{"formula": "CuAgCl2", "sg": "P-4m2", "xc": "PET-OMat-S (machine-learned potential)", "unit cell volume [Å³]": 92.91, "number of formula units Z": 1}
{"formula": "FeNi2HgN", "sg": "P4/mmm", "xc": "DFT-PBEsol", "unit cell volume [Å³]": 56.23, "number of formula units Z": 1}
{"formula": "CuCdAuSiTe4", "sg": "I-4", "xc": "HSE06+D3", "unit cell volume (Z = 2) [Å³]": 447.5, "volume per atom [Å³]": 27.97}
{"formula": "K2TiRuO6", "sg": "Fm-3m", "xc": "DFT-r2SCAN", "unit cell volume (40 atoms) [Å³]": 466.2}
{"formula": "Zr3SnN", "sg": "Cmcm", "xc": "N12", "unit cell volume [Å³]": 356.5, "number of formula units Z": 4}
{"formula": "titanium orthosilicate (TiSiO4)", "sg": "Cmmm", "xc": "DFT-r2SCAN", "unit cell volume [Å³]": 109.4, "number of atoms in the cell": 12}
{"formula": "Ca2Pd3Sb", "sg": "P63/mmc", "xc": "PET-OMat-S (machine-learned potential)", "unit cell volume [Å³]": 247.5, "number of atoms in the cell": 12, "volume per atom [Å³]": 20.63}
{"formula": "SrAu5Ga", "sg": "I-4m2", "xc": "PET-OMat-S (machine-learned potential)", "unit cell volume (Z = 2) [Å³]": 286.0}
{"formula": "HfNi4Au", "sg": "F-43m", "xc": "HISS", "unit cell volume (Z = 4) [Å³]": 305.0}
{"formula": "YScInN3", "sg": "C2/m", "xc": "DFT-PBE", "unit cell volume (24 atoms) [Å³]": 315.5}
{"formula": "wurtzite zinc telluride", "sg": "P63mc", "xc": "MACE-MPA-0 (machine-learned potential)", "unit cell volume [Å³]": 119.7, "number of atoms in the cell": 4}
{"formula": "diindium pentatelluride (In2Te5)", "sg": "I4/m", "xc": "DFT-PBEsol", "unit cell volume (Z = 2) [Å³]": 462.3}
{"formula": "Nb4Co5Ir3", "sg": "P2/m", "xc": "DFT-HSE06", "remark": "doubtful", "unit cell volume [Å³]": 173.2, "number of formula units Z": 1, "volume per atom [Å³]": 14.43}
{"formula": "La2YAlO6", "sg": "R-3", "xc": "PET-OMAD-S (machine-learned potential)", "unit cell volume (hexagonal axes, 30 atoms) [Å³]": 393.9}
{"formula": "Zr4CdAlC2", "sg": "P-6m2", "xc": "DFT-PBE", "unit cell volume [Å³]": 143.8, "number of atoms in the cell": 8}
{"formula": "ZrNbAlC", "sg": "P-6m2", "xc": "HISS", "unit cell volume [Å³]": 124.1, "number of formula units Z": 2}